Calculated properties

Formula  Symmetry  Case  Functional  Remark  Result
In3GaAl3As7  R3m  -  LDA  doubtful: it includes the strain energy of another functional's geometry  ΔHf -0.32 eV/atom
FeC₆O₂N₆H₈  C2/m, #12  -  r2SCAN+rVV10  -  ΔHf -0.13 eV/atom
SrSeO4  I41/a  -0.75% biaxial strain in the (001) plane  PBEsol  without LO-TO splitting  highest-frequency Γ mode without LO–TO splitting 850 cm-1
CaHfN₂  I4₁/amd, #141  -  r2SCAN  -  hole effective mass (harmonic mean over directions) 0.604 m0
MoCo₂B₄  Immm, #71  (011) slab, B-terminated, with B and Co beneath  r2SCAN  -  surface energy 3.18 J/m²
amorphous Si62N32H6 at 2.383 g/cm³  -  -  r2SCAN+rVV10  a learned potential made the glass  Cahill-Pohl lower limit to the thermal conductivity at 300 K 1.3 W m-1 K-1; high-temperature amorphous limit of thermal conductivity (Cahill–Pohl) 1.6 W m-1 K-1; vL 8.17 km/s; transverse sound speed cT 4.88 km/s
SrPb₃Br₈  R-3m, #166  -  HSE06  -  computed electronic band gap of a single layer 3.89 eV
Mg₂PdAg  Fm-3m, #225  -  r2SCAN  -  free-carrier plasma frequency 8.27 eV; root-mean-square Fermi velocity 11.7 ×10⁵ m/s; ρ·λ 8.59 ×10⁻¹⁶ Ω m²
LuNiGe₂  Cmcm, #63  -  r2SCAN  -  lightness in the CIE L*a*b* color space 75; colour parameter a* -1; b* value 1; CIELAB chroma C* 2
AgSn2Sb  R3m  -  PET-OMAD-S (machine-learned potential)  -  C44 19.41 GPa; VRH Poisson's ratio 0.426; vL (polycrystal) 3.072 km/s; polycrystalline transverse sound velocity 1.105 km/s; Debye temperature (elastic) 126.2 K
Ba₃CaSn₂O₆  P-3m1, #164  -  HSE06  -  ion-clamped dielectric constant 4.33; refraction index 2.08; linear birefringence 0.052; optical reflectivity at photon energies below Eg 0.123; optical polarizability 28.8 Å³ per formula unit
melt-quenched amorphous Si–Ti–Nb–O (12.4 at.% Si, 9.8 at.% Ti, 9.5 at.% Nb and 68.3 at.% O)  -  -  r2SCAN+rVV10  a learned potential made the glass  Cahill-Pohl lower limit to the thermal conductivity at 300 K 0.92 W m-1 K-1; high-temperature amorphous limit of thermal conductivity (Cahill–Pohl) 1.0 W m-1 K-1; vL 4.91 km/s; transverse sound speed cT 2.91 km/s
K₂Cu₃US₅  Cmcm, #63  -  r2SCAN+rVV10, from the optical spectrum  -  ħω_p (Drude) 1.17 eV
AgAl₅Te₈  P-42m, #111  electrons in the conduction band  HSE06 with spin–orbit coupling  -  thermopower at 600 K for a doping level of 1e+18 cm⁻³ -612 μV K⁻¹; thermopower at 600 K for a doping level of 1e+19 cm⁻³ -415 μV K⁻¹; thermopower at 600 K for a doping level of 1e+20 cm⁻³ -230 μV K⁻¹; thermopower at 600 K for a doping level of 1e+21 cm⁻³ -90 μV K⁻¹
AgAlSiSe₄  I-4, #82  Se antisite on the Si site, growth conditions giving the lowest defect formation energy  r2SCAN+rVV10 with HSE06 band edges  further charges may be stable  formation energy at the VBM for charge state +2 1.81 eV; formation energy at the VBM for charge state 0 1.58 eV; formation energy at the VBM for charge state -1 3.22 eV; formation energy at the VBM for charge state -2 5.35 eV; formation energy at the VBM for charge state -3 8.23 eV; formation energy at the VBM for charge state -4 11.31 eV
MnCmGeO₅  P-1, #2  -  r2SCAN+U  -  ΔE_hull 0.0 meV/atom; density 7.66 g/cm3; total magnetic moment 3 μB per formula unit; energy of formation including the spin-orbit interaction -2.540 eV/atom